With GGA-PBE, we obtain for Cu2CdSn [P-6m2] a unit cell volume of 76.51 Å³, a number of formula units Z of 1 and a volume per atom of 19.13 Å³.

With PET-OMat-S (machine-learned potential), we obtain for AsCsLi<sub>2</sub> [Pmmn] a unit cell volume (8 atoms) of 219.6 Å³.